First-principles data

At the r²SCAN level, Co5Ir (space group C2/m) shows a stiffness coefficient c44 of 159 GPa, a stiffness coefficient c55 of 113 GPa, a stiffness coefficient c66 of 159 GPa, a stiffness coefficient c15 of -61.7 GPa, a stiffness coefficient c25 of -6.9 GPa and a stiffness coefficient c35 of 67.2 GPa.
According to r²SCAN, tetragonal Mg6PdCu (space group I4/mmm) has a stiffness coefficient c11 of 109 GPa, a stiffness coefficient c12 of 20.7 GPa, a stiffness coefficient c13 of 46.9 GPa, a stiffness coefficient c33 of 54.1 GPa, a stiffness coefficient c44 of 59.5 GPa and a stiffness coefficient c66 of 26.5 GPa.
At the r²SCAN level, orthorhombic Ti3NbRu4 (space group Pmmm) shows a stiffness coefficient c44 of 150 GPa, a stiffness coefficient c55 of 92.9 GPa and a stiffness coefficient c66 of 92.9 GPa.
According to r²SCAN, tetragonal W2FeB2 (space group P4/mbm) has a stiffness coefficient c11 of 506 GPa, a stiffness coefficient c12 of 208 GPa, a stiffness coefficient c13 of 220 GPa, a stiffness coefficient c33 of 558 GPa, a stiffness coefficient c44 of 258 GPa and a stiffness coefficient c66 of 194 GPa.
At the r²SCAN+rVV10 level, monoclinic Ba2SrCaSe4 (space group P2/m) shows a stiffness coefficient c46 of 11.1 GPa.
At the r²SCAN level, orthorhombic HgZnS2 (space group Pmn2_1) shows a stiffness coefficient c44 of 19.7 GPa, a stiffness coefficient c55 of 18.4 GPa and a stiffness coefficient c66 of 23.3 GPa.
According to r²SCAN+U, Mg2VF6 (space group P42/mnm) has a stiffness coefficient c11 of 134 GPa, a stiffness coefficient c12 of 101 GPa, a stiffness coefficient c13 of 70.4 GPa, a stiffness coefficient c33 of 201 GPa, a stiffness coefficient c44 of 44.3 GPa and a stiffness coefficient c66 of 101 GPa.
At the r²SCAN level, triclinic Ag4PdF7 (space group P1) shows a stiffness coefficient c45 of 0.5 GPa, a stiffness coefficient c46 of -0.3 GPa and a stiffness coefficient c56 of 5.3 GPa.
According to r²SCAN, InGaF6 (space group P-31c) has a stiffness coefficient c11 of 69.5 GPa, a stiffness coefficient c12 of 17.5 GPa, a stiffness coefficient c13 of 35.8 GPa, a stiffness coefficient c33 of 115 GPa, a stiffness coefficient c44 of 56.5 GPa and a stiffness coefficient c15 of -10.7 GPa.
According to r²SCAN+rVV10, monoclinic GePO3F (space group P2_1/c) has a stiffness coefficient c44 of 24.7 GPa, a stiffness coefficient c55 of 26.7 GPa, a stiffness coefficient c66 of 21.5 GPa, a stiffness coefficient c15 of 24.2 GPa, a stiffness coefficient c25 of 6.0 GPa and a stiffness coefficient c35 of 17.2 GPa.
According to r²SCAN, Mn2Rh3Ge (space group P-3m1) has a stiffness coefficient c11 of 332 GPa, a stiffness coefficient c12 of 136 GPa, a stiffness coefficient c13 of 120 GPa, a stiffness coefficient c33 of 343 GPa, a stiffness coefficient c44 of 89.4 GPa and a stiffness coefficient c14 of -13.6 GPa.
At the r²SCAN level, tetragonal La2Zn3InAl4 (space group P-4m2) shows a stiffness coefficient c11 of 134 GPa, a stiffness coefficient c12 of 31.1 GPa, a stiffness coefficient c13 of 54.9 GPa, a stiffness coefficient c33 of 125 GPa, a stiffness coefficient c44 of 63.1 GPa and a stiffness coefficient c66 of 53.7 GPa.
At the r²SCAN+rVV10 level, triclinic C4H6CdO6 (space group P-1) shows a stiffness coefficient c24 of 2.1 GPa, a stiffness coefficient c25 of -18.1 GPa, a stiffness coefficient c26 of -1.3 GPa, a stiffness coefficient c34 of -2.3 GPa, a stiffness coefficient c35 of -33.5 GPa and a stiffness coefficient c36 of -0.7 GPa.
At the r²SCAN level, γ-barium pentafluoroaluminate shows a stiffness coefficient c46 of 3.8 GPa.
At the r²SCAN level, orthorhombic Nb3PtN (space group Cmcm) (remark: elastically unstable) shows a stiffness coefficient c44 of -2.2 GPa, a stiffness coefficient c55 of 83.2 GPa and a stiffness coefficient c66 of 103 GPa.
According to r²SCAN, cubic Ni21Ga2B6 (space group Fm-3m) has a stiffness coefficient c11 of 355 GPa, a stiffness coefficient c12 of 184 GPa and a stiffness coefficient c44 of 95.7 GPa.